Simulation summary

Q: What does r2SCAN give for Al2 Be1 Ca1 Gd2 O12 Si2 [No. 142]?
A: The formation energy is -3.30 eV/atom.